| crystal | space group | theory | magnetisation [T] | spin polarisation at Fermi level [%] |
|---|---|---|---|---|
| TiCo4Al | F-43m | r2SCAN | 0.84 | -51 |